formula; space group; method; Δ_SC [meV]; superconducting gap spread [%]; superconducting London penetration depth [nm]; superconducting coherence length [nm]; Sommerfeld constant γ including the electron-phonon factor (1 + λ) [mJ/(K² mol of formula units)]; density of states at the Fermi level for both spins [per eV per atom]
Y3PdAl3Si2; P-62m; r²SCAN; 0.14; 93; 76; 450; 11; 0.36
W2N; P63/mmc; r²SCAN; 0.50; 50; 45; 140; 6.1; 0.54